Q: What does r²SCAN+rVV10 give for C18H8N2 (P2_1/c, #14)?
A: The electron mass (at 29° from [101]) is 3.6 m_e, the electron mass (at 20° from [10−1]) is 5.2 m_e and the electron mass (along b) is 9.4 m_e.